rhombohedral FMnO in R-3m
functional: r2SCAN+U shifted to the HSE06 gap
calculated excess of the optical onset over the energy gap: 0.00 eV
threshold energy for direct absorption of 10 per micrometer: 2.38 eV
linear absorption coefficient (direct transitions, 589 nm): 0.00 per μm
η_max of an ideal 0.5 μm thick solar cell (direct transitions only): 16.1 %

rhombohedral Li6S6U in R-3m
functional: r2SCAN shifted to the HSE06 gap
calculated excess of the optical onset over the energy gap: 0.36 eV
threshold energy for direct absorption of 10 per micrometer: 2.96 eV
linear absorption coefficient (direct transitions, 589 nm): 0.00 per μm
η_max of an ideal 0.5 μm thick solar cell (direct transitions only): 10.9 %

triclinic C26H20MnN10O4S2 in P-1
functional: r2SCAN+rVV10 shifted to the HSE06 gap
calculated excess of the optical onset over the energy gap: 1.22 eV
threshold energy for direct absorption of 10 per micrometer: 4.71 eV
linear absorption coefficient (direct transitions, 589 nm): 0.00 per μm
η_max of an ideal 0.5 μm thick solar cell (direct transitions only): 4.0 %

tetragonal BaCaGe in P4/nmm
functional: r2SCAN shifted to the HSE06 gap
calculated excess of the optical onset over the energy gap: 0.01 eV
threshold energy for direct absorption of 10 per micrometer: 1.59 eV
linear absorption coefficient (direct transitions, 589 nm): 37 per μm
η_max of an ideal 0.5 μm thick solar cell (direct transitions only): 12.4 %

Rb2NiVS4 in Fddd
functional: r2SCAN+rVV10 shifted to the HSE06 gap
calculated excess of the optical onset over the energy gap: 0.14 eV
threshold energy for direct absorption of 10 per micrometer: 2.06 eV
linear absorption coefficient (direct transitions, 589 nm): 18 per μm
η_max of an ideal 0.5 μm thick solar cell (direct transitions only): 18.7 %

HfS2Cl2 in C2/m
functional: r2SCAN+rVV10 shifted to the HSE06 gap
calculated excess of the optical onset over the energy gap: 0.74 eV
threshold energy for direct absorption of 10 per micrometer: 4.37 eV
linear absorption coefficient (direct transitions, 589 nm): 0.00 per μm
η_max of an ideal 0.5 μm thick solar cell (direct transitions only): 4.8 %

monoclinic I2S2U in C2/m
functional: r2SCAN+rVV10 shifted to the HSE06 gap
calculated excess of the optical onset over the energy gap: 0.06 eV
threshold energy for direct absorption of 10 per micrometer: 3.43 eV
linear absorption coefficient (direct transitions, 589 nm): 0.00 per μm
η_max of an ideal 0.5 μm thick solar cell (direct transitions only): 6.8 %

monoclinic Cd2Cs2SSe2 in C2/m
functional: r2SCAN+rVV10 shifted to the HSE06 gap
calculated excess of the optical onset over the energy gap: 0.12 eV
threshold energy for direct absorption of 10 per micrometer: 3.22 eV
linear absorption coefficient (direct transitions, 589 nm): 0.00 per μm
η_max of an ideal 0.5 μm thick solar cell (direct transitions only): 12.3 %

rhombohedral BiRbSe2 in R-3m
functional: r2SCAN+rVV10 shifted to the HSE06 gap
calculated excess of the optical onset over the energy gap: 0.55 eV
threshold energy for direct absorption of 10 per micrometer: 2.47 eV
linear absorption coefficient (direct transitions, 589 nm): 0.00 per μm
η_max of an ideal 0.5 μm thick solar cell (direct transitions only): 13.2 %

rhombohedral Li4Se8Sn3 in R-3m
functional: r2SCAN shifted to the HSE06 gap
calculated excess of the optical onset over the energy gap: 0.39 eV
threshold energy for direct absorption of 10 per micrometer: 2.44 eV
linear absorption coefficient (direct transitions, 589 nm): 7.1 per μm
η_max of an ideal 0.5 μm thick solar cell (direct transitions only): 23.3 %